Task: estimate the r²SCAN result for CsTh2Te3 (space group P63/mmc).
Answer: cell volume 454.2 Å³, number of formula units Z 2 and volume per atom 37.85 Å³

Task: estimate the GGA-PBEsol result for Nb10Ge7 (space group P-31m).
Answer: cell volume (17 atoms) 278.7 Å³ and volume per atom 16.40 Å³

Q: What does MS2 give for TaNi (space group Pm-3m)?
A: The cell volume (Z = 1) is 27.96 Å³.

Task: estimate the r²SCAN result for Li3Ga2 (space group R-3m).
Answer: cell volume (hexagonal axes, 15 atoms) 223.2 Å³ and volume per atom 14.88 Å³

Q: What does rSCAN give for AlB4N5 (space group I-4)?
A: The cell volume is 133.2 Å³ and the number of atoms in the cell is 20.

Q: What does MACE-MPA-0 (machine-learned potential) give for LiSnS3 (space group P4mm)?
A: The cell volume is 120.3 Å³, the number of formula units Z is 1 and the volume per atom is 24.06 Å³.

Q: What does PET-OMat-S (machine-learned potential) give for chalcopyrite LISe?
A: The cell volume (Z = 4) is 433.1 Å³.

Task: estimate the GGA-PBEsol result for TiTaNbCo9 (space group P4mm).
Answer: cell volume 135.9 Å³, number of atoms in the cell 12 and volume per atom 11.33 Å³

Task: estimate the r²SCAN result for NbNiAl (space group Cmcm).
Answer: cell volume (24 atoms) 337.0 Å³

Task: estimate the GGA-PBEsol result for Ba2Sr2ZnHgBi4 (space group Cm).
Answer: cell volume 699.5 Å³ and number of formula units Z 2

Task: estimate the AM05 result for Ga2BiSb (space group P-4m2).
Answer: cell volume 121.3 Å³, number of formula units Z 1 and volume per atom 30.33 Å³

Task: estimate the BEEF-vdW result for LaInF6 (space group Fm-3m).
Answer: cell volume (Z = 4) 711.8 Å³ and volume per atom 22.24 Å³

Task: estimate the GGA-PBEsol result for K2Po (dipotassium polonide) (space group Fm-3m).
Answer: cell volume (12 atoms) 567.0 Å³ and volume per atom 47.25 Å³

Task: estimate the HSE result for LiCuGa2Se3S (space group P1).
Answer: cell volume (Z = 1) 174.4 Å³ and volume per atom 21.80 Å³

Q: What does r²SCAN+rVV10 give for BaThTe4 (space group P-1)?
A: The cell volume is 401.9 Å³, the number of formula units Z is 2 and the volume per atom is 33.49 Å³.

Q: What does GFN1-xTB (tight binding) give for alpha-elemental tin?
A: The cell volume (8 atoms) is 275.5 Å³.